Within r²SCAN with spin-orbit coupling, rhombohedral dibismuth tritelluride is found to have a signed inversion gap at the r2SCAN level (positive if normal, negative if inverted) of -0.30 eV.
cubic Ni7O8 in Fm-3m, No. 225 was studied in r2SCAN meta-GGA, where its magnetic moment equals 0.0 μB per atom.
AgCuAl2 in P3m1 was studied in r2SCAN meta-GGA (remark: doubtful), where its electronic density of states near the Fermi level (within about 0.2 eV) equals 0.251 states/eV per atom.
Within r2SCAN meta-GGA, orthorhombic SrZn in Pnma, No. 62 is found to have an average volume per atom of 31 Å3/atom.
Within r²SCAN+rVV10, Li2PbS2 in P-3m1 is found to have a largest principal effective mass of holes of 0.81 m_e, a splitting between the top two valence bands at the VBM of 1.15 eV, a closest approach in energy of the next band to the lowest conduction band in the vicinity of the CBM of 1.68 eV and a minimum VB1–VB2 splitting over states near the VBM of 1.06 eV.
Within DFT-LDA, antiperovskite Sc3InC in Pm-3m, No. 221 (on the lattice of Sc3AlC) is found to have an electronic density of states near the Fermi level (within about 0.2 eV) of 0.153 states/eV per atom.
Within r2SCAN meta-GGA, tetragonal La3O4Br in P4/mmm, No. 123 is found to have a static relative permittivity of 27.
Within HSE06 hybrid DFT, AgMoO2(AsO4) in P21/c is found to have a theoretical smallest direct gap of 3.14 eV.